Computed values

compound  space group  method  total magnetic moment per atom [μ_B/atom]
YMnFe  No. 74  DFT-r2SCAN  0.0
U2NpN6  No. 12  DFT-r2SCAN  0.1
CuCl3  No. 12  HISS  0.0
Mn15CrO32  C2/m  r2SCAN+U  1.0